DFT results

GGA-PBEsol run on trigonal sodium silver chloride NaAgCl₂ (P3̄m1, #164), (0001) plane strained biaxially by -1.5% finished: unit-cell edge length a = 3.875 Å, lattice constant c = 19.17 Å, ρ = 4.032 g/cm3, avg. NN distance rNN = 2.744 Å, distance from chlorine to the closest atom in its first coordination shell = 2.721 Å, maximum first-shell bond length around chlorine = 2.777 Å
GGA-PBE run on orthorhombic Li₅BrCl₄ (Cmcm, #63) finished: ρ = 2.03 g/cm3, energy relative to the most stable decomposition products = 25 meV per atom, E_coh per atom = 3.30 eV per atom
r²SCAN run on hexagonal barium chromium telluride Ba₃CrTe₅ (P6₃/mcm, #193) finished: maximum atomic magnetic moment μ_max = 3.25 μ_B, Js = 0.00 T, magnitude of the spin polarisation P at the Fermi energy = 0.0 %, energy advantage of parallel spin alignment over the best alternative arrangement = -43 meV per magnetic atom
GGA-PBE run on rock-salt TaC (Fm3̄m, #225), external pressure of 4 GPa finished: density of electronic states g(E) within roughly 0.2 eV on either side of the Fermi level = 0.311 states/eV per atom, avg. Fermi velocity vF = 9.768 10⁵ m/s
WC run on Ag (Fm-3m), -1% biaxial strain in the (001) plane finished: in-plane ρλ product = 8.448 10⁻¹⁶ Ω m², product of resistivity and electron mean free path along the c direction = 8.416 10⁻¹⁶ Ω m², energy relative to the unstrained structure = 0.830 meV per atom, mean in-plane normal stress in the tension-positive convention = -0.640 GPa
Stillinger-Weber (force field) run on tetragonal Zn₂SeTe (P4̄m2, #115), external pressure of 6 GPa finished: mean atomic volume = 23.9 Å³/atom
r²SCAN+U+rVV10 run on Ba3V2O7 (I4/mmm) finished: formation energy = -2.94 eV per atom
r²SCAN, of the electrons alone, at long wavelengths run on monoclinic Nd₂Ti₂O₇ (P2₁, #4) finished: refractive index = 2.253, birefringence magnitude = 0.103
GGA-PBE run on rhombohedral sodium titanium selenide NaTiSe₂ (R3̄m, #166) finished: total magnetic moment per atom = 0.25 μB per atom
PBE+D3(BJ) run on monoclinic SnSSe (P2₁/m, #11), freestanding sheet, 3L finished: cleaving energy = 0.35 J/m²
r²SCAN run on rhombohedral barium hafnium tin oxide Ba₂HfSnO₆ (R3̄m, #166) finished: ρ = 7.74 g/cm3, energy relative to the most stable decomposition products = 8 meV per atom, E_coh per atom = 6.14 eV per atom
GGA-PBEsol run on Pt finished: electron-phonon resistivity at 300 K = 8.3 micro-ohm cm [expt.: resistivity 9.81 μΩ cm (273 K, bulk metal)]
r²SCAN run on orthorhombic copper thorium nitride CuTh₂N₃ (Immm, #71) finished: ρ = 9.39 g/cm3, energy relative to the most stable decomposition products = 109 meV per atom, E_coh per atom = 6.35 eV per atom
GGA-PBEsol run on BaZn (R-3m) finished: calculated bandgap = 0.00 eV
GGA-PBEsol run on GeSb₂SeTe₃, freestanding sheet (remark: doubtful) finished: ionisation energy = 4.39 eV
GGA-PBEsol run on ceria (CeO₂), external pressure of 10 GPa finished: mh* (harmonic average over directions) = 1.272 m_e